Simulation summary

PBEsol+DMFT run on monoclinic La2Ru2Al2C (#12) finished: electronic heat capacity coefficient γ = 9.331 mJ/(mol K²)
PBEsol+DMFT run on tetragonal TiPtNiZn (#119) finished: electronic heat capacity coefficient γ = 4.044 mJ/(mol K²)
PBEsol+DMFT run on orthorhombic Ru3Co2Rh3 (#25), strained +3% in shear between [010] and [001] finished: electronic heat capacity coefficient γ = 43.648 mJ/(mol K²)
r²SCAN run on monoclinic Cs2Tl3Pb (#15) finished: energy above hull = 29 meV/atom, cohesive energy = 1.94 eV/atom, states at Fermi level = 0.35 per eV per atom, unenhanced Sommerfeld coefficient = 4.98 mJ/(mol K²), density = 6.82 g/cm³, formation energy with spin-orbit coupling = -0.247 eV/atom
r2SCAN+rVV10 run on orthorhombic Ba3Se2S (#71) finished: isochoric heat capacity (50 K) = 73.8 J/(mol K), isochoric heat capacity (100 K) = 120.6 J/(mol K), isochoric heat capacity (200 K) = 141.6 J/(mol K), isochoric heat capacity (298 K) = 145.8 J/(mol K), isochoric heat capacity (600 K) = 148.8 J/(mol K), isochoric heat capacity (1000 K) = 149.4 J/(mol K)
PBEsol+DMFT at 600 K with a fixed double counting run on Hf2Ta2C3 (C2/m) finished: magnetic ions' share of the states at the poorer edge of the gap by DMFT, taken as 0 if there is no gap or a wide band sets it = 0.00 %, electronic heat capacity coefficient by DMFT = 5.18 mJ/(mol K²)
r²SCAN run on hcp calcium metal (Ca) finished: lowest optical phonon at the zone centre (negative if imaginary) = 70.49 cm⁻¹, mean linear thermal expansion coefficient at 300 K = 17.95 10⁻⁶/K, thermal expansion coefficient across the c axis at 300 K = 18.34 10⁻⁶/K, thermal expansion coefficient along the c axis at 300 K = 17.19 10⁻⁶/K, mean Grüneisen parameter at 300 K = 0.992, heat capacity at constant pressure at 300 K = 25.54 J/(mol K) [experimental value: Ca (Fm-3m): Grüneisen parameter 1.2; Ca (fcc, Fm-3m): heat capacity 25 J/(mol K) (298 K); Ca (α, Fm-3m): linear thermal expansion coefficient 22.3 10⁻⁶/K (293 to 573 K); Ca (α, fcc, Fm-3m): linear thermal expansion coefficient 22.3 10⁻⁶/K (273 to 673 K, average over range)]
r²SCAN run on Ga-alloyed AgAl (Ga site fraction 2/10 on the Al sublattice) finished: volume change on forming from the elements = -1.87 %, heat of formation = -0.0109 eV/atom, energy above competing phases = 0.0099 eV/atom
r²SCAN run on cubic Fe2Al3Si (#227) finished: heat capacity at constant pressure at 300 K = 134.4 J/(mol K), specific heat at 300 K = 0.609 J/(g K), electrons part of heat capacity = 2.4 J/(mol K)
r²SCAN run on Ca2In (Pnma) finished: energy above hull = 0.0 meV/atom, cohesive energy = 2.66 eV/atom, states at Fermi level = 0.65 per eV per atom, unenhanced Sommerfeld coefficient = 4.62 mJ/(mol K²), density = 3.36 g/cm³
r²SCAN run on La6Pt3Ag (P21/m) finished: energy above hull = 57 meV/atom, cohesive energy = 5.16 eV/atom, states at Fermi level = 1.00 per eV per atom, unenhanced Sommerfeld coefficient = 23.5 mJ/(mol K²), density = 8.01 g/cm³, formation energy with spin-orbit coupling = -0.794 eV/atom
r2SCAN, harmonic run on thiospinel CuTi2S4, element: Cu finished: ratio of the lowest phonon gap's upper edge to its lower (1 if there is no gap) by r2SCAN = 1.22, zero-point energy by r2SCAN = 42.0 meV per atom, vibrational entropy at 298 K by r2SCAN = 189.0 J/(mol K), mean frequency of Cu's vibrations by r2SCAN = 147 cm⁻¹, mean force constant of Cu by r2SCAN = 97 N/m, root-mean-square displacement of Cu along one axis at 0 K by r2SCAN = 0.0462 Å
PBEsol+DMFT run on orthorhombic V5Pt (#65) finished: electronic heat capacity coefficient γ = 15.858 mJ/(mol K²)
r²SCAN run on orthorhombic Ag2GaAl6 (#71) finished: energy above hull = 87 meV/atom, cohesive energy = 3.28 eV/atom, states at Fermi level = 0.37 per eV per atom, unenhanced Sommerfeld coefficient = 7.92 mJ/(mol K²), density = 4.99 g/cm³
r2SCAN+rVV10 run on CrSe2 (P63/mmc) finished: vibrational entropy (50 K) = 8.1 J/(mol K), vibrational entropy (100 K) = 29.1 J/(mol K), vibrational entropy (200 K) = 66.6 J/(mol K), vibrational entropy (298 K) = 93.0 J/(mol K), vibrational entropy (600 K) = 143.4 J/(mol K), vibrational entropy (1000 K) = 180.9 J/(mol K)
PET-OMAD-S (machine-learned potential) run on tetragonal Hf2N2O (#139) finished: lowest optical phonon at the zone centre (negative if imaginary) = 165.7 cm⁻¹, mean linear thermal expansion coefficient at 300 K = 0.585 10⁻⁶/K, mean Grüneisen parameter at 300 K = 0.157, heat capacity at constant pressure at 300 K = 94.50 J/(mol K), entropy at 298.15 K = 107.75 J/(mol K)
PBEsol+DMFT run on orthorhombic MoP2 (molybdenum diphosphide) (#36) finished: electronic heat capacity coefficient γ = 1.425 mJ/(mol K²)
r²SCAN run on hexagonal CrNiSi (#189) finished: energy above hull = 20 meV/atom, cohesive energy = 4.68 eV/atom, states at Fermi level = 0.38 per eV per atom, unenhanced Sommerfeld coefficient = 2.67 mJ/(mol K²), density = 6.28 g/cm³
PBEsol+DMFT run on tetragonal Co3IrNi4 (#123) finished: electronic heat capacity coefficient γ = 156.40 mJ/(mol K²)
r²SCAN run on monoclinic Ni2AuZn8 (#12) finished: energy above hull = 40 meV/atom, cohesive energy = 2.39 eV/atom, states at Fermi level = 0.29 per eV per atom, unenhanced Sommerfeld coefficient = 7.5 mJ/(mol K²), density = 9.44 g/cm³, formation energy with spin-orbit coupling = -0.168 eV/atom
PBEsol+DMFT run on cubic PtNiSi (#216), cell parameters taken from PtPdSi finished: electronic heat capacity coefficient γ = 5.517 mJ/(mol K²)
PBEsol+DMFT run on (11-20) rhombohedral Ti2ZrMoC4 surface (#160), 4.7 Å thick film finished: electronic heat capacity coefficient γ = 11.160 mJ/(mol K²)
r²SCAN run on monoclinic Ca3Au4Zn2 (#12) finished: energy above hull = 2 meV/atom, cohesive energy = 3.25 eV/atom, states at Fermi level = 0.47 per eV per atom, unenhanced Sommerfeld coefficient = 9.99 mJ/(mol K²), density = 8.76 g/cm³, formation energy with spin-orbit coupling = -0.715 eV/atom
r²SCAN run on cubic OsSe2 (osmium diselenide) (#205) finished: isochoric heat capacity (50 K) = 12.3 J/(mol K), isochoric heat capacity (100 K) = 39.9 J/(mol K), isochoric heat capacity (200 K) = 62.7 J/(mol K), isochoric heat capacity (298 K) = 69.0 J/(mol K), isochoric heat capacity (600 K) = 73.2 J/(mol K), isochoric heat capacity (1000 K) = 74.4 J/(mol K)